Calculated properties

formula; space group; functional; result
HgMg₅S₄Se₂; P3m1; PBEsol; "volume of the conventional unit cell 290.0 Å³; number of atoms in the cell 12"
AgNa₄Cl₆; Cc; r2SCAN+rVV10; volume of the conventional unit cell (44 atoms) 1012 Å³
GaAlIn₂P₂As₂; Fmm2; MS2; "volume of the conventional unit cell 772.6 Å³; number of formula units Z 4"
Cu₂LaP₂; P4/nmm; r2SCAN; "volume of the conventional unit cell 167.7 Å³; number of formula units Z 2"
Cr₂MgO₆; Amm2; r2SCAN+U; "volume of the conventional unit cell 261.9 Å³; number of atoms in the cell 18"
PtSi; Pm-3m; HSE06; volume of the conventional unit cell (Z = 1) 28.34 Å³
Ga₃InN₄; P-43m; GFN1-xTB (tight binding); "volume of the conventional unit cell 110.4 Å³; number of atoms in the cell 8"
AlIn₃As₂Sb₂; Pmm2; PET-MAD-S 1.6 (machine-learned potential); "volume of the conventional unit cell 240.7 Å³; number of formula units Z 1"
Ag₂Ca; Imma; MACE-MPA-0 (machine-learned potential); "volume of the conventional unit cell 287.9 Å³; number of formula units Z 4"
V₅B₂Si; I4/mcm; PBE; "volume of the conventional unit cell (Z = 4) 359.1 Å³; volume per atom 11.22 Å³"
perovskite ScLaO₃; -; LDA; volume of the conventional unit cell (20 atoms) 254.4 Å³
Re₂Nb₂S₅Se₃; P3m1; PBE+D3(BJ); "volume of the conventional unit cell 224.3 Å³; number of formula units Z 1"
Pb₂SbAs₃O₁₂; P312; SevenNet-l3i5 (machine-learned potential); "volume of the conventional unit cell 247.8 Å³; number of atoms in the cell 18"
Cu₂Pd₆Si; P4₂/mnm; r2SCAN; "volume of the conventional unit cell 248.6 Å³; number of atoms in the cell 18; volume per atom 13.81 Å³"
Ga₂InBAs₄; P-4m2; MS1; volume of the conventional unit cell (8 atoms) 174.4 Å³
LaBaN; P4/nmm; r2SCAN; "volume of the conventional unit cell 194.1 Å³; number of formula units Z 2"
ThMnCoGe2; I4/mmm; r2SCAN; "volume of the conventional unit cell 357.4 Å³; number of formula units Z 4"
Rh₂Ga₃FeCu₄O₁₁; P3m1; r2SCAN+U; volume of the conventional unit cell (21 atoms) 236.5 Å³
Ba2Zr3WF20; P1; r2SCAN; "volume of the conventional unit cell (26 atoms) 396.0 Å³; volume per atom 15.23 Å³"
Nb3Au; Pm-3n; r2SCAN; "volume of the conventional unit cell (Z = 2) 141.7 Å³; volume per atom 17.71 Å³"
Os₂PuGe₂; I4/mmm; PBEsol; volume of the conventional unit cell (10 atoms) 174.3 Å³
TiSiTe; P4/nmm; r2SCAN+rVV10; volume of the conventional unit cell (Z = 2) 120.7 Å³
Mn2AlSn3Si3; I4/mmm; r2SCAN; "volume of the conventional unit cell 630.0 Å³; number of atoms in the cell 36"
Zn₈TcSi₇Sb₁₆; I-4; PBEsol; "volume of the conventional unit cell 1729 Å³; number of formula units Z 2; volume per atom 27.02 Å³"
Rh₆MgP₄; P-6m2; MACE-MPA-0 (machine-learned potential); "volume of the conventional unit cell (Z = 1) 155.2 Å³; volume per atom 14.11 Å³"
La2CuSiAl6; P4mm; HSE06; volume of the conventional unit cell (Z = 1) 199.2 Å³
alpha-quartz SiO2; P3121; PBEsol; volume of the conventional unit cell (Z = 3) 115.7 Å³
Ti₂SrBaO₆; Fm-3m; PBEsol; "volume of the conventional unit cell 488.5 Å³; number of atoms in the cell 40"
GaY₂Sc₂As₅; R-3m; PBEsol; "volume of the conventional unit cell (hexagonal axes) 637.3 Å³; number of formula units Z 3; volume per atom 21.24 Å³"
RhRu₅Hf₆; Immm; r2SCAN; "volume of the conventional unit cell (24 atoms) 405.6 Å³; volume per atom 16.90 Å³"
Co₄ThNd; Pmmm; r2SCAN; "volume of the conventional unit cell 112.7 Å³; number of formula units Z 1"
BaHgSe2; Pmc21; PBE; volume of the conventional unit cell (16 atoms) 518.1 Å³